DFT results

Task: estimate the DFT-r2SCAN result for a self-trapped hole in tetragonal zircon BiVO4 [I41/amd] (remark: no self-trapped carrier was found).
Answer: stabilisation energy of the self-trapped state 0.00 eV

Task: estimate the DFT-r2SCAN result for hole self-trapping in O8SnTe3 [Ia-3, #206].
Answer: stabilisation energy of the self-trapped state 0.71 eV, level position above the VBM 1.60 eV and lattice distortion energy 0.89 eV